Computed values

[r2SCAN] Nb3Ge in P42/n: magnetic moment per formula unit = 0.00 μB
[LDA] CoRh in P-6m2, hexagonal: net magnetic moment = 2.29 μB per formula unit
[r2SCAN] AgCrSi2O6 in C2/c (remark: the magnetic order is undecided): total spin moment = 3.0 μB/formula unit
[HSE06] Sr2AuCoSi2 in P-4m2 (remark: not the ground state): net magnetic moment = 1.91 μB per formula unit
[r2SCAN] Ca3Y2Sb4 in P-3m1: net moment = 0.00 μB per formula unit
[r2SCAN+rVV10] AlNa2F5 in P4/mmm, tetragonal: magnetic moment = 0.00 μB/formula unit
[r2SCAN] MnFeGa in Pnma: total magnetic moment = 5.74 μB per formula unit
[PBEsol] La3YFe4O12 in Im-3m (remark: another spin order may be lower): net magnetic moment = 11.73 μB/formula unit
[r2SCAN] MnGe in P213 (remark: other calculations of this phase find no net moment): magnetic moment = 2.51 μB/formula unit
[r2SCAN+rVV10] SnNbS2 in R-3m (remark: the magnetic order is undecided): net magnetic moment = 0.42 μB/formula unit
[BLYP] orthorhombic MnEuO3: magnetic moment = 3.01 μB/formula unit
[r2SCAN+rVV10] RuRb2Br4Cl2 in C2/m, monoclinic: magnetic moment = 0.00 μB/formula unit